We ran r²SCAN on MgHf2Cu2 intermetallic in P4/mbm and found that its Drude plasma energy ħΩ_p is 3.19 eV, its rms band velocity at the Fermi level is 3.14 ×10⁵ m/s, its ρ0λ product is 16.0 ×10⁻¹⁶ Ω m², its minimum plasma energy ħω_p is 2.40 eV, its ħω_p (max) is 4.35 eV and its ρ0λ along the best axis is 9.18 ×10⁻¹⁶ Ω m². We ran r²SCAN on La2Ag5Zn5 in Pmmm and found that its Drude plasma energy ħΩ_p is 4.52 eV, its rms band velocity at the Fermi level is 5.53 ×10⁵ m/s, its ρ0λ product is 14.4 ×10⁻¹⁶ Ω m², its minimum plasma energy ħω_p is 4.23 eV, its ħω_p (max) is 4.97 eV and its ρ0λ along the best axis is 12.7 ×10⁻¹⁶ Ω m². When Mg3Ir3Cu2B in P-62m is calculated with r²SCAN, the Drude plasma energy ħΩ_p is 4.11 eV, the rms band velocity at the Fermi level is 4.77 ×10⁵ m/s, the ρ0λ product is 15.4 ×10⁻¹⁶ Ω m², the minimum plasma energy ħω_p is 3.58 eV, the ħω_p (max) is 4.99 eV and the ρ0λ along the best axis is 9.45 ×10⁻¹⁶ Ω m². We ran r²SCAN on NiAu6Zn3 intermetallic in P21/m and found that its Drude plasma energy ħΩ_p is 5.74 eV, its rms band velocity at the Fermi level is 7.47 ×10⁵ m/s, its ρ0λ product is 11.7 ×10⁻¹⁶ Ω m², its minimum plasma energy ħω_p is 5.01 eV, its ħω_p (max) is 6.68 eV and its ρ0λ along the best axis is 8.93 ×10⁻¹⁶ Ω m². We ran r²SCAN+rVV10 on Sr8Pd2P in C2/m and found that its Drude plasma energy ħΩ_p is 1.94 eV, its rms band velocity at the Fermi level is 2.83 ×10⁵ m/s, its ρ0λ product is 40.1 ×10⁻¹⁶ Ω m², its minimum plasma energy ħω_p is 1.76 eV, its ħω_p (max) is 2.13 eV and its ρ0λ along the best axis is 32.6 ×10⁻¹⁶ Ω m². We ran r²SCAN on ScPtZnAl intermetallic in F-43m and found that its Drude plasma energy ħΩ_p is 4.33 eV, its rms band velocity at the Fermi level is 5.40 ×10⁵ m/s and its ρ0λ product is 14.9 ×10⁻¹⁶ Ω m². When ScZrCSe in P-6m2 is calculated with r²SCAN, the Drude plasma energy ħΩ_p is 3.21 eV, the rms band velocity at the Fermi level is 3.63 ×10⁵ m/s, the ρ0λ product is 18.1 ×10⁻¹⁶ Ω m², the minimum plasma energy ħω_p is 1.19 eV, the ħω_p (max) is 3.84 eV and the ρ0λ along the best axis is 13.0 ×10⁻¹⁶ Ω m². We ran r²SCAN on Sr2Ni3Al9 intermetallic in C2/c and found that its Drude plasma energy ħΩ_p is 2.96 eV, its rms band velocity at the Fermi level is 5.31 ×10⁵ m/s, its ρ0λ product is 31.5 ×10⁻¹⁶ Ω m², its minimum plasma energy ħω_p is 1.92 eV, its ħω_p (max) is 3.36 eV and its ρ0λ along the best axis is 24.9 ×10⁻¹⁶ Ω m². When PuReB2 in Pnma is calculated with r²SCAN, the Drude plasma energy ħΩ_p is 1.40 eV, the rms band velocity at the Fermi level is 1.14 ×10⁵ m/s, the ρ0λ product is 30.9 ×10⁻¹⁶ Ω m², the minimum plasma energy ħω_p is 1.32 eV, the ħω_p (max) is 1.52 eV and the ρ0λ along the best axis is 27.2 ×10⁻¹⁶ Ω m². When MgPt4Al3 intermetallic in Pmma is calculated with r²SCAN, the Drude plasma energy ħΩ_p is 5.96 eV, the rms band velocity at the Fermi level is 8.88 ×10⁵ m/s, the ρ0λ product is 13.4 ×10⁻¹⁶ Ω m², the minimum plasma energy ħω_p is 4.79 eV, the ħω_p (max) is 6.98 eV and the ρ0λ along the best axis is 10.2 ×10⁻¹⁶ Ω m². We ran r²SCAN on MnFe2 intermetallic in I4/mmm and found that its Drude plasma energy ħΩ_p is 2.51 eV, its rms band velocity at the Fermi level is 2.21 ×10⁵ m/s, its ρ0λ product is 21.6 ×10⁻¹⁶ Ω m², its minimum plasma energy ħω_p is 1.37 eV, its ħω_p (max) is 2.91 eV and its ρ0λ along the best axis is 15.9 ×10⁻¹⁶ Ω m². We ran r²SCAN on Ti2CoGa2 intermetallic in I41/amd and found that its Drude plasma energy ħΩ_p is 2.38 eV, its rms band velocity at the Fermi level is 2.68 ×10⁵ m/s, its ρ0λ product is 24.5 ×10⁻¹⁶ Ω m², its minimum plasma energy ħω_p is 1.75 eV, its ħω_p (max) is 2.63 eV and its ρ0λ along the best axis is 20.5 ×10⁻¹⁶ Ω m². When Sc2PtZn intermetallic in P4/mmm is calculated with r²SCAN, the Drude plasma energy ħΩ_p is 4.70 eV, the rms band velocity at the Fermi level is 5.12 ×10⁵ m/s, the ρ0λ product is 12.1 ×10⁻¹⁶ Ω m², the minimum plasma energy ħω_p is 4.36 eV, the ħω_p (max) is 5.32 eV and the ρ0λ along the best axis is 10.5 ×10⁻¹⁶ Ω m². When IrAl3 intermetallic in Cmcm is calculated with r²SCAN, the Drude plasma energy ħΩ_p is 3.91 eV, the rms band velocity at the Fermi level is 6.74 ×10⁵ m/s, the ρ0λ product is 23.2 ×10⁻¹⁶ Ω m², the minimum plasma energy ħω_p is 2.85 eV, the ħω_p (max) is 4.67 eV and the ρ0λ along the best axis is 16.9 ×10⁻¹⁶ Ω m². When LaMg7 intermetallic in P-6m2 is calculated with r²SCAN, the Drude plasma energy ħΩ_p is 3.62 eV, the rms band velocity at the Fermi level is 4.36 ×10⁵ m/s, the ρ0λ product is 18.8 ×10⁻¹⁶ Ω m², the minimum plasma energy ħω_p is 3.29 eV, the ħω_p (max) is 3.78 eV and the ρ0λ along the best axis is 17.6 ×10⁻¹⁶ Ω m². We ran r²SCAN on La2Pd2Ga intermetallic in Immm and found that its Drude plasma energy ħΩ_p is 3.77 eV, its rms band velocity at the Fermi level is 4.36 ×10⁵ m/s, its ρ0λ product is 15.8 ×10⁻¹⁶ Ω m², its minimum plasma energy ħω_p is 3.61 eV, its ħω_p (max) is 3.90 eV and its ρ0λ along the best axis is 14.8 ×10⁻¹⁶ Ω m². When LaYPd4Al2 intermetallic in P-6m2 is calculated with r²SCAN, the Drude plasma energy ħΩ_p is 4.67 eV, the rms band velocity at the Fermi level is 5.93 ×10⁵ m/s, the ρ0λ product is 14.2 ×10⁻¹⁶ Ω m², the minimum plasma energy ħω_p is 3.28 eV, the ħω_p (max) is 5.23 eV and the ρ0λ along the best axis is 11.7 ×10⁻¹⁶ Ω m². When La3NiZn3 intermetallic in Imm2 is calculated with r²SCAN, the Drude plasma energy ħΩ_p is 2.61 eV, the rms band velocity at the Fermi level is 2.70 ×10⁵ m/s, the ρ0λ product is 21.6 ×10⁻¹⁶ Ω m², the minimum plasma energy ħω_p is 2.00 eV, the ħω_p (max) is 2.88 eV and the ρ0λ along the best axis is 17.4 ×10⁻¹⁶ Ω m². We ran r²SCAN on the yttrium rhodium iridium silicide Y2Rh3IrSi4 in P-4m2 and found that its Drude plasma energy ħΩ_p is 3.73 eV, its rms band velocity at the Fermi level is 4.49 ×10⁵ m/s, its ρ0λ product is 19.1 ×10⁻¹⁶ Ω m², its minimum plasma energy ħω_p is 3.59 eV, its ħω_p (max) is 3.98 eV and its ρ0λ along the best axis is 17.1 ×10⁻¹⁶ Ω m². When the calcium silver germanide Ca2AgGe in P4/mmm is calculated with r²SCAN, the Drude plasma energy ħΩ_p is 3.77 eV, the rms band velocity at the Fermi level is 5.68 ×10⁵ m/s, the ρ0λ product is 22.8 ×10⁻¹⁶ Ω m², the minimum plasma energy ħω_p is 2.60 eV, the ħω_p (max) is 5.40 eV and the ρ0λ along the best axis is 13.7 ×10⁻¹⁶ Ω m². When Zr2MnZn intermetallic in P4/mmm is calculated with r²SCAN, the Drude plasma energy ħΩ_p is 3.67 eV, the rms band velocity at the Fermi level is 3.62 ×10⁵ m/s, the ρ0λ product is 14.0 ×10⁻¹⁶ Ω m², the minimum plasma energy ħω_p is 2.31 eV, the ħω_p (max) is 4.19 eV and the ρ0λ along the best axis is 10.8 ×10⁻¹⁶ Ω m². We ran r²SCAN on the scandium tungsten zinc carbide Sc4W2Zn3C3 in C2/c and found that its Drude plasma energy ħΩ_p is 2.06 eV, its rms band velocity at the Fermi level is 2.36 ×10⁵ m/s, its ρ0λ product is 29.7 ×10⁻¹⁶ Ω m², its minimum plasma energy ħω_p is 1.93 eV, its ħω_p (max) is 2.25 eV and its ρ0λ along the best axis is 24.4 ×10⁻¹⁶ Ω m². We ran r²SCAN on Y4GaAsSe2 in P2/m and found that its Drude plasma energy ħΩ_p is 2.38 eV, its rms band velocity at the Fermi level is 5.22 ×10⁵ m/s, its ρ0λ product is 47.2 ×10⁻¹⁶ Ω m², its minimum plasma energy ħω_p is 2.23 eV, its ħω_p (max) is 2.52 eV and its ρ0λ along the best axis is 41.7 ×10⁻¹⁶ Ω m². We ran r²SCAN on V6Ga2Al in P-1 and found that its Drude plasma energy ħΩ_p is 2.93 eV, its rms band velocity at the Fermi level is 2.46 ×10⁵ m/s, its ρ0λ product is 15.4 ×10⁻¹⁶ Ω m², its minimum plasma energy ħω_p is 2.43 eV, its ħω_p (max) is 3.44 eV and its ρ0λ along the best axis is 12.5 ×10⁻¹⁶ Ω m².